{"compound": "bismuth gallium oxide BiGaO₃", "space_group": "R3c, no. 161", "method": "r2SCAN meta-GGA", "lowest optical phonon at the zone centre (negative if imaginary) [cm⁻¹]": 84.42, "mean linear thermal expansion coefficient at 300 K [10⁻⁶/K]": 9.150, "mean Grüneisen parameter at 300 K": 1.177, "heat capacity at constant pressure at 300 K [J/(mol K)]": 102.25, "entropy at 298.15 K [J/(mol K)]": 115.05}
{"compound": "LaAlO3", "space_group": "P21/m", "method": "DFT (PBEsol)", "lowest optical phonon at the zone centre (negative if imaginary) [cm⁻¹]": 98.94, "mean linear thermal expansion coefficient at 300 K [10⁻⁶/K]": 6.553, "mean Grüneisen parameter at 300 K": 1.035, "heat capacity at constant pressure at 300 K [J/(mol K)]": 95.00, "entropy at 298.15 K [J/(mol K)]": 94.95, "lab value": "La2Al2O6 (R-3c): heat capacity = 185.29 J/(mol K) (298 K); LaAlO3 (phase not stated): linear thermal expansion coefficient = 10 10⁻⁶/K (indicative value)"}
{"compound": "Pt-Pd-In compound PtPd₂In", "space_group": "P4/mmm, no. 123", "method": "DFT (PBEsol)", "lowest optical phonon at the zone centre (negative if imaginary) [cm⁻¹]": 111.3, "mean linear thermal expansion coefficient at 300 K [10⁻⁶/K]": 11.30, "mean Grüneisen parameter at 300 K": 2.496, "heat capacity at constant pressure at 300 K [J/(mol K)]": 100.92, "entropy at 298.15 K [J/(mol K)]": 157.92}
{"compound": "indium aluminum antimonide InAl₅Sb₆", "space_group": "R3, no. 146", "method": "PET-OMAD-S (machine-learned potential)", "lowest optical phonon at the zone centre (negative if imaginary) [cm⁻¹]": 42.56, "mean linear thermal expansion coefficient at 300 K [10⁻⁶/K]": 7.075, "mean Grüneisen parameter at 300 K": 0.819, "heat capacity at constant pressure at 300 K [J/(mol K)]": 278.2, "entropy at 298.15 K [J/(mol K)]": 426.2}
{"compound": "VGeSi", "space_group": "I4mm, no. 107", "method": "PET-OMAD-S (machine-learned potential)", "lowest optical phonon at the zone centre (negative if imaginary) [cm⁻¹]": 219.3, "mean linear thermal expansion coefficient at 300 K [10⁻⁶/K]": 10.07, "thermal expansion coefficient across the c axis at 300 K [10⁻⁶/K]": 9.014, "thermal expansion coefficient along the c axis at 300 K [10⁻⁶/K]": 12.19, "mean Grüneisen parameter at 300 K": 1.730, "heat capacity at constant pressure at 300 K [J/(mol K)]": 67.59}
{"compound": "Ta3In", "space_group": "P4/mmm", "method": "DFT (PBEsol)", "lowest optical phonon at the zone centre (negative if imaginary) [cm⁻¹]": 110.7, "mean linear thermal expansion coefficient at 300 K [10⁻⁶/K]": 7.288, "mean Grüneisen parameter at 300 K": 1.673, "heat capacity at constant pressure at 300 K [J/(mol K)]": 98.72, "entropy at 298.15 K [J/(mol K)]": 151.88}
{"compound": "Ru-Pt compound RuPt₂", "space_group": "P-3m1, no. 164", "method": "DFT (PBEsol)", "lowest optical phonon at the zone centre (negative if imaginary) [cm⁻¹]": 78.30, "mean linear thermal expansion coefficient at 300 K [10⁻⁶/K]": 7.922, "thermal expansion coefficient across the c axis at 300 K [10⁻⁶/K]": 8.278, "thermal expansion coefficient along the c axis at 300 K [10⁻⁶/K]": 7.209, "mean Grüneisen parameter at 300 K": 2.550, "heat capacity at constant pressure at 300 K [J/(mol K)]": 75.72}
{"compound": "ScSbO₄", "space_group": "Cmmm, no. 65", "method": "PET-OMAD-S (machine-learned potential)", "lowest optical phonon at the zone centre (negative if imaginary) [cm⁻¹]": 69.99, "mean linear thermal expansion coefficient at 300 K [10⁻⁶/K]": 5.288, "mean Grüneisen parameter at 300 K": 1.036, "heat capacity at constant pressure at 300 K [J/(mol K)]": 113.28, "entropy at 298.15 K [J/(mol K)]": 106.32}
{"compound": "zirconium platinum silicide ZrPtSi", "space_group": "Pnma, no. 62", "method": "PET-OMAD-S (machine-learned potential)", "lowest optical phonon at the zone centre (negative if imaginary) [cm⁻¹]": 83.05, "mean linear thermal expansion coefficient at 300 K [10⁻⁶/K]": 8.606, "mean Grüneisen parameter at 300 K": 1.964, "heat capacity at constant pressure at 300 K [J/(mol K)]": 68.94, "entropy at 298.15 K [J/(mol K)]": 89.40}
{"compound": "gallium arsenide (GaAs)", "space_group": "P6₃/mmc, no. 194", "method": "PET-OMAD-S (machine-learned potential)", "lowest optical phonon at the zone centre (negative if imaginary) [cm⁻¹]": 87.94, "mean linear thermal expansion coefficient at 300 K [10⁻⁶/K]": 11.70, "thermal expansion coefficient across the c axis at 300 K [10⁻⁶/K]": 2.614, "thermal expansion coefficient along the c axis at 300 K [10⁻⁶/K]": 29.88, "mean Grüneisen parameter at 300 K": 1.238, "heat capacity at constant pressure at 300 K [J/(mol K)]": 49.16, "lab value": "GaAs (F-43m): linear thermal expansion coefficient = 5.7 10⁻⁶/K (rounded guide value), linear thermal expansion coefficient = 6 10⁻⁶/K (298 K), Grüneisen parameter = 0.75 (high-temperature value, thermal expansion); GaAs (zincblende, F-43m): heat capacity = 50.6 J/(mol K) (300 K)"}
{"compound": "rubidium telluride Rb₂Te₅", "space_group": "C2/m, no. 12", "method": "r2SCAN meta-GGA", "lowest optical phonon at the zone centre (negative if imaginary) [cm⁻¹]": 42.82, "mean linear thermal expansion coefficient at 300 K [10⁻⁶/K]": 31.61, "mean Grüneisen parameter at 300 K": 1.403, "heat capacity at constant pressure at 300 K [J/(mol K)]": 179.13, "entropy at 298.15 K [J/(mol K)]": 372.05}
{"compound": "calcium gold phosphide Ca₂AuP", "space_group": "Fm-3m, no. 225", "method": "DFT (PBEsol)", "lowest optical phonon at the zone centre (negative if imaginary) [cm⁻¹]": 81.22, "mean linear thermal expansion coefficient at 300 K [10⁻⁶/K]": 16.67, "mean Grüneisen parameter at 300 K": 1.667, "heat capacity at constant pressure at 300 K [J/(mol K)]": 97.88, "entropy at 298.15 K [J/(mol K)]": 157.96}
{"compound": "wurtzite gallium nitride (GaN)", "space_group": "P6₃mc, no. 186", "method": "DFT (PBEsol)", "lowest optical phonon at the zone centre (negative if imaginary) [cm⁻¹]": 137.9, "mean linear thermal expansion coefficient at 300 K [10⁻⁶/K]": 3.852, "thermal expansion coefficient across the c axis at 300 K [10⁻⁶/K]": 3.926, "thermal expansion coefficient along the c axis at 300 K [10⁻⁶/K]": 3.703, "mean Grüneisen parameter at 300 K": 0.839, "heat capacity at constant pressure at 300 K [J/(mol K)]": 35.62, "lab value": "linear thermal expansion coefficient = 5.59 10⁻⁶/K (hexagonal, used for in-plane mismatch), linear thermal expansion coefficient = 5.59 10⁻⁶/K (hexagonal, in the basal plane), linear thermal expansion coefficient = 3.17 10⁻⁶/K (wurtzite, along c), heat capacity = 35.3 J/(mol K) (wurtzite, 300 K)"}
{"compound": "Hf₃ZrCN₃", "space_group": "Pmmm, no. 47", "method": "DFT (PBEsol)", "lowest optical phonon at the zone centre (negative if imaginary) [cm⁻¹]": 122.3, "mean linear thermal expansion coefficient at 300 K [10⁻⁶/K]": 5.843, "mean Grüneisen parameter at 300 K": 1.748, "heat capacity at constant pressure at 300 K [J/(mol K)]": 157.76, "entropy at 298.15 K [J/(mol K)]": 163.60}
{"compound": "Ir-In compound IrIn₂", "space_group": "Fm-3m, no. 225", "method": "DFT (PBEsol)", "lowest optical phonon at the zone centre (negative if imaginary) [cm⁻¹]": 146.8, "mean linear thermal expansion coefficient at 300 K [10⁻⁶/K]": 9.396, "mean Grüneisen parameter at 300 K": 1.779, "heat capacity at constant pressure at 300 K [J/(mol K)]": 74.73, "entropy at 298.15 K [J/(mol K)]": 123.84}
{"compound": "GaAl5P3As3", "space_group": "Pmm2", "method": "PET-OMAD-S (machine-learned potential)", "lowest optical phonon at the zone centre (negative if imaginary) [cm⁻¹]": 64.33, "mean linear thermal expansion coefficient at 300 K [10⁻⁶/K]": 3.236, "mean Grüneisen parameter at 300 K": 0.434, "heat capacity at constant pressure at 300 K [J/(mol K)]": 260.3, "entropy at 298.15 K [J/(mol K)]": 314.5}